At the r2SCAN meta-GGA level, MgPdAu2 in P4/mmm shows a room-temperature resistivity of 4.8 μΩ cm.